Simulation summary

Within DFT-r2SCAN, ScSnO2 (R-3m) is found to have an incompressibility of 128 GPa.
monoclinic Ti3CrSe6S2 (Cm, monoclinic) was studied in r²SCAN+rVV10, where its incompressibility equals 39 GPa.
monoclinic Ir2Pr5O12 (C2/m, monoclinic) was studied in DFT-r2SCAN, where its incompressibility equals 149 GPa.
triclinic AuAgF5 (P-1, triclinic) was studied in DFT-r2SCAN, where its incompressibility equals 32 GPa.
La2Pd3NiAl2 (P3m1) was studied in DFT-PBEsol, where its incompressibility equals 91 GPa.
Within DFT-r2SCAN, hexagonal Sr3BO3P (P63/mmc, hexagonal) is found to have an incompressibility of 61 GPa.
Within DFT-r2SCAN, tetragonal CoTa4P (I422, tetragonal) is found to have an incompressibility of 246 GPa.
hexagonal Co6Fe6Er2P7 (P-6, hexagonal) was studied in DFT-r2SCAN, where its incompressibility equals 177 GPa.